First-principles data

intermetallic Ca2RhAl3 [P63/mmc], (10-11) face, a half-occupied layer of Al termination above Ca; r²SCAN; vacuum work function 2.68 eV
TaNi4P2 [P42/mnm], (001) surface, 7.0 Å film; HSE; vacuum work function 4.83 eV
Mo6AgS8 Chevrel phase, (10-11) face, a half-occupied layer of Ag termination above S; r²SCAN; vacuum work function 5.10 eV
intermetallic Au3Cu [I4/mmm], (100) face, 4.0 Å thick layer; r²SCAN (remark: doubtful); vacuum work function 5.14 eV
intermetallic ZrTi3Mn4Fe4 [P-4m2], (110) face; r²SCAN; vacuum work function 3.88 eV
vanadium gallium carbide (V5Ga2C3) [R-3m], (10-11) face, Ga termination above V, V, C, C and V; r²SCAN; vacuum work function 4.30 eV
KRh2P2 [I4/mmm], (101) surface, ending in half a plane of K over Rh; r²SCAN; vacuum work function 3.27 eV
Ho3Al2 [P42/mnm], (100) surface, ending in 2 Ho over 2 Al; r²SCAN; vacuum work function 3.19 eV